crystal; space group; system; theory; remark; result; observed
BaCo2SbF8; P-1, no. 2; -; DFT-HSE06; -; calculated gap of one spin 4.65 eV; -
Ni3Fe2Sb(PO4)6; R3; -; r2SCAN+U; -; "mean Bader charge (Ni) 1.50 e; mean Bader charge (Fe) 2.04 e; mean Bader charge (Sb) 3.23 e; mean Bader charge (P) 3.89 e; mean Bader charge (O) -1.46 e"; -
Al2GeTe; I-42d; -; r2SCAN+rVV10; -; "bulk over shear modulus 1.76; longitudinal sound speed 5.03 km/s; transverse sound speed 2.86 km/s; mean sound speed 3.18 km/s; Debye temperature 317 K; minimum lattice thermal conductivity 0.67 W/(m K)"; -
Li2Pt(IO3)6; P3, no. 143; point defect N_O, 3d site at (0.53, 0.39, 0.32); r2SCAN with HSE06 band edges; -; "unpaired electrons (charge +3) 0.00; unpaired electrons (charge +2) 1; unpaired electrons (charge +1) 0.00; unpaired electrons (charge 0) 1; unpaired electrons (charge -1) 0.00"; -
diamond cubic tin; -; -; SCAN; -; "TO phonon at Γ 182 cm⁻¹; LO phonon at Γ 182 cm⁻¹"; zone-centre TO phonon 196 cm⁻¹ (α (diamond structure), 298 K, degenerate with LO), zone-centre LO phonon 6 THz, or 200 cm⁻¹ (α (diamond type))
Rb2GeCl5F; I4mm, no. 107; -; r2SCAN+rVV10; -; "field gradient Vzz (Rb) 1.63 ×10²¹ V/m²; field gradient's asymmetry (Rb) 0.16; quadrupole coupling size (Rb) 5.26 MHz; highest NQR line (Rb) 2.64 MHz; field gradient Vzz (Ge) -3.21 ×10²¹ V/m²; field gradient's asymmetry (Ge) 0.00"; -
SrF2(111)/Gd3BiO3(20-1) heterostructure; -; -; r2SCAN+rVV10 with HSE06 band edges; 4f levels left out; "valence offset (film less substrate) -8.70 eV; conduction offset (film less substrate) -0.246 eV"; -
ZrNS; R-3m, no. 166; -; DFT-r2SCAN; -; calculated band gap 0.0 eV; -
C4H14F5N2Sc; Ibam, no. 72; -; r2SCAN+rVV10; -; "energy above hull 45 meV/atom; cohesive energy 4.28 eV/atom; density 1.81 g/cm³"; -
Rb2ErInBr6; P2_1/c, no. 14; -; r2SCAN+rVV10; -; "field gradient Vzz (Rb) -1.72 ×10²¹ V/m²; field gradient's asymmetry (Rb) 0.56; quadrupole coupling size (Rb) 5.54 MHz; highest NQR line (Rb) 2.91 MHz; field gradient Vzz (In) 1.67 ×10²¹ V/m²; field gradient's asymmetry (In) 0.57"; -
Sr3P4; Fdd2, no. 43; -; r2SCAN with spin–orbit coupling; The undoped crystal's own electrons and holes change the coefficient by 10 μV/K or more up to 10¹⁸ per cm³ at 900 K, and the second set's often at heavier doping and lower temperature too. Those values hang on the gap, and on giving electrons and holes the same relaxation time. r2SCAN usually makes a gap too narrow. HSE06 gives these bands a gap of 1.49 eV; "undoped conductivity over relaxation time (a, 600 K) 0.00035 ×10¹⁸ per Ω m s; undoped conductivity over relaxation time (a, 900 K) 0.017 ×10¹⁸ per Ω m s; undoped conductivity over relaxation time (b, 600 K) 0.00027 ×10¹⁸ per Ω m s; undoped conductivity over relaxation time (b, 900 K) 0.018 ×10¹⁸ per Ω m s; undoped conductivity over relaxation time (c, 600 K) 0.00023 ×10¹⁸ per Ω m s; undoped conductivity over relaxation time (c, 900 K) 0.016 ×10¹⁸ per Ω m s"; -
Li3BP2O8; P-1, no. 2; -; DFT-r2SCAN; -; "energy above hull 12 meV/atom; cohesive energy 5.42 eV/atom; density 2.64 g/cm³"; density 2.637 g/cm³ (triclinic, X-ray density)
CsMgFe2Cl8; P-1, no. 2; -; r2SCAN+U+rVV10 shifted to the HSE06 gap; -; "refractive index at 589 nm (at 30° from a) 1.81; refractive index at 589 nm (at 28° from b) 1.84; refractive index at 589 nm (at 40° from c) 1.86"; -
La6MnSb2; P-62m, no. 189; -; r2SCAN with spin–orbit coupling; -; orbital moments (spins along a, Mn) -0.019 μB; -
Li3RhH6; Pnma, no. 62; -; DFT-HSE06; -; "electronic permittivity 3.86; refractive index 1.97; birefringence 0.092; reflectance below the gap 0.106; electronic polarisability 9.84 Å³ per formula unit"; -
LaRe2Si2; Imma, no. 74; -; DFT-r2SCAN; -; "nearest neighbours (Si–Si) 2.40 Å; nearest neighbours (Re–Si) 2.52 Å; nearest neighbours (La–Si) 3.22 Å"; -
magnesium oxide; -; Ti_Mg-Al_Mg; DFT-HSE06; -; "binding energy (positive if they attract) (Al_Mg(+1) + Ti_Mg(+2) → Al_Mg–Ti_Mg(+3)) -0.82 eV; binding energy (positive if they attract) (Al_Mg(+1) + Ti_Mg(+1) → Al_Mg–Ti_Mg(+2)) -0.39 eV; binding energy (positive if they attract) (Al_Mg(+1) + Ti_Mg(0) → Al_Mg–Ti_Mg(+1)) 0.01 eV; binding energy (positive if they attract) (Al_Mg(+1) + Ti_Mg(0) + e⁻ → Al_Mg–Ti_Mg(0)) 0.15 eV"; -
CaBi; P6_3/mmc, no. 194; -; PBEsol with spin–orbit coupling; -; phonon energy below which half of the resistivity at 77 K lies 9.1 meV; -
FeAm3O6; Cmc2_1, no. 36; -; r2SCAN+U; -; magnetisation 1.05 T; -
LaPd2Zn2; Fmmm; -; MACE-MPA-0 (machine-learned potential); -; bulk modulus 77 GPa; -
MgPSe3(0001)/Nb2O5(100) heterostructure; -; -; r2SCAN+rVV10 with HSE06 band edges; -; "valence offset (film less substrate) 2.01 eV; conduction offset (film less substrate) 0.91 eV"; -
Ba2ZnN2(101)/V2O5(001) heterostructure; -; -; r2SCAN+rVV10 with HSE06 band edges; -; "valence offset (film less substrate) 2.01 eV; conduction offset (film less substrate) 0.363 eV"; -
YMg5Ir; Cmcm; -; DFT-r2SCAN; -; "colour CIELAB (L*) 83; colour CIELAB (a*) 3; colour CIELAB (b*) 2; colour CIELAB (C*) 4"; -
Sc2SeS; P-6m2, no. 187; spin-orbit: if heavy; DFT-r2SCAN; -; resistivity at 300 K of a square wire 8 nm wide in r2SCAN, with any correction for spin-orbit coupling 39.4 μΩ cm; -